With r2SCAN+rVV10, we obtain for Hf0.69Sc0.31O1.274N0.381 glass (remark: a learned potential made the glass; this method failed its lab check; its conductivities tend to be low) a Allen-Feldman thermal conductivity (600 K) of 0.985 W/(m K).

Calculations on amorphous Ge5S50Te45 with r2SCAN+rVV10 (remark: a learned potential made the glass; this method failed its lab check; its conductivities tend to be low) yield a Allen-Feldman thermal conductivity (100 K) of 0.133 W/(m K), a Allen-Feldman thermal conductivity (150 K) of 0.140 W/(m K), a Allen-Feldman thermal conductivity (200 K) of 0.143 W/(m K), a Allen-Feldman thermal conductivity (250 K) of 0.144 W/(m K), a Allen-Feldman thermal conductivity (400 K) of 0.146 W/(m K) and a Allen-Feldman thermal conductivity (500 K) of 0.146 W/(m K).

With r2SCAN+rVV10, we obtain for amorphous C85B10Si5 at 3.046 g/cm³ (remark: a learned potential made the glass; this method failed its lab check; its conductivities tend to be low) a Allen-Feldman thermal conductivity (100 K) of 0.446 W/(m K), a Allen-Feldman thermal conductivity (150 K) of 0.851 W/(m K), a Allen-Feldman thermal conductivity (200 K) of 1.26 W/(m K), a Allen-Feldman thermal conductivity (250 K) of 1.64 W/(m K), a Allen-Feldman thermal conductivity (400 K) of 2.42 W/(m K) and a Allen-Feldman thermal conductivity (500 K) of 2.72 W/(m K).

With r2SCAN+rVV10, we obtain for Ga28Ge29Te26Se17 glass (at.%) (remark: a learned potential made the glass; this method failed its lab check; its conductivities tend to be low) a Allen-Feldman thermal conductivity (100 K) of 0.180 W/(m K), a Allen-Feldman thermal conductivity (150 K) of 0.194 W/(m K), a Allen-Feldman thermal conductivity (200 K) of 0.199 W/(m K), a Allen-Feldman thermal conductivity (250 K) of 0.202 W/(m K), a Allen-Feldman thermal conductivity (400 K) of 0.205 W/(m K) and a Allen-Feldman thermal conductivity (500 K) of 0.206 W/(m K).

Calculations on Sb22Te40Se38 glass (at.%) with r2SCAN+rVV10 (remark: a learned potential made the glass; this method failed its lab check; its conductivities tend to be low) yield a Allen-Feldman thermal conductivity (600 K) of 0.158 W/(m K).

Calculations on N38H30B17Si15 glass (density 1.950 g/cm³) with r2SCAN+rVV10 (remark: a learned potential made the glass; this method failed its lab check; its conductivities tend to be low) yield a Allen-Feldman thermal conductivity (100 K) of 0.313 W/(m K), a Allen-Feldman thermal conductivity (150 K) of 0.466 W/(m K), a Allen-Feldman thermal conductivity (200 K) of 0.586 W/(m K), a Allen-Feldman thermal conductivity (250 K) of 0.681 W/(m K), a Allen-Feldman thermal conductivity (400 K) of 0.865 W/(m K) and a Allen-Feldman thermal conductivity (500 K) of 0.936 W/(m K).

Calculations on (Al2O3)0.726(ZrO2)0.23(Ta2O5)0.044 glass with r2SCAN+rVV10 (remark: a learned potential made the glass; this method failed its lab check; its conductivities tend to be low) yield a Allen-Feldman thermal conductivity (600 K) of 1.57 W/(m K).

Calculations on amorphous Hf61Si24Zr15 oxynitride with 23% N with r2SCAN+rVV10 (remark: a learned potential made the glass; this method failed its lab check; its conductivities tend to be low) yield a Allen-Feldman thermal conductivity (100 K) of 0.361 W/(m K), a Allen-Feldman thermal conductivity (150 K) of 0.497 W/(m K), a Allen-Feldman thermal conductivity (200 K) of 0.601 W/(m K), a Allen-Feldman thermal conductivity (250 K) of 0.679 W/(m K), a Allen-Feldman thermal conductivity (400 K) of 0.809 W/(m K) and a Allen-Feldman thermal conductivity (500 K) of 0.851 W/(m K).

With r2SCAN+rVV10, we obtain for (HfO2)0.491(Al2O3)0.132(La2O3)0.126(TiO2)0.252 glass (remark: a learned potential made the glass; this method failed its lab check; its conductivities tend to be low) a Allen-Feldman thermal conductivity (100 K) of 0.382 W/(m K), a Allen-Feldman thermal conductivity (150 K) of 0.542 W/(m K), a Allen-Feldman thermal conductivity (200 K) of 0.665 W/(m K), a Allen-Feldman thermal conductivity (250 K) of 0.756 W/(m K), a Allen-Feldman thermal conductivity (400 K) of 0.905 W/(m K) and a Allen-Feldman thermal conductivity (500 K) of 0.952 W/(m K).

With r2SCAN+rVV10, we obtain for (HfO2)0.75(Y2O3)0.212(Nb2O5)0.037 glass (remark: a learned potential made the glass; this method failed its lab check; its conductivities tend to be low) a Allen-Feldman thermal conductivity (600 K) of 0.989 W/(m K).

With r2SCAN+rVV10, we obtain for amorphous Zr60W40 oxide (remark: a learned potential made the glass; this method failed its lab check; its conductivities tend to be low) a Allen-Feldman thermal conductivity (100 K) of 0.374 W/(m K), a Allen-Feldman thermal conductivity (150 K) of 0.510 W/(m K), a Allen-Feldman thermal conductivity (200 K) of 0.607 W/(m K), a Allen-Feldman thermal conductivity (250 K) of 0.676 W/(m K), a Allen-Feldman thermal conductivity (400 K) of 0.794 W/(m K) and a Allen-Feldman thermal conductivity (500 K) of 0.833 W/(m K).

Calculations on Si70N30 glass (density 2.607 g/cm³) with r2SCAN+rVV10 (remark: a learned potential made the glass; this method failed its lab check; its conductivities tend to be low) yield a Allen-Feldman thermal conductivity (600 K) of 0.981 W/(m K).